Simulation summary

Pb3SnGe4 (I-42m) by DFT (PBEsol) → cell volume 493.6 Å³, number of atoms in the cell 16, volume per atom 30.85 Å³
TlRbSn2O3 (R-3m) by BEEF-vdW → cell volume (hexagonal axes, Z = 3) 513.7 Å³
rhombohedral lanthanum tungsten nitride by DFT (r2SCAN) → cell volume (hexagonal axes, Z = 6) 389.1 Å³
FeN2 (Pnnm) by DFT (PBEsol) → cell volume (Z = 2) 44.12 Å³
Au2AgZn4 (R-3m) by DFT (r2SCAN) → cell volume (hexagonal axes) 347.9 Å³, number of atoms in the cell 21
Co4Rh5Ir (Cmmm) by DFT (PBEsol) (remark: not the ground state) → cell volume (Z = 2) 246.7 Å³
NpB12 (Fm-3m) by DFT (PBEsol) → cell volume 407.4 Å³, number of formula units Z 4
B2 AuZn (Pm-3m) by DFT (r2SCAN) → cell volume 31.18 Å³, number of formula units Z 1